compound	space group	system	method	magnetic moment [μB per atom]
Mn2CoPd	P4/mmm, #123	(110) slab, 6.2 Å thick film	vdW-DF2	2.22
TaPt	P4/mmm, #123	-	PBEsol	0.00